CrIr3 in P63/mmc (+2.25% uniaxial strain along [0001], other dimensions held) was studied in DFT-r2SCAN (remark: doubtful), where its m_L (most magnetic element) equals 0.074 μ_B, its strain energy E_s equals 12.38 meV/atom and its uniaxial normal stress (compression negative) equals 11.97 GPa.
Fe3Al in Fm-3m (-0.75% uniaxial strain along [110]) was studied in DFT-PBEsol, where its m_L (most magnetic element) equals 0.053 μ_B, its strain energy E_s equals 0.433 meV/atom and its uniaxial normal stress (compression negative) equals -1.512 GPa.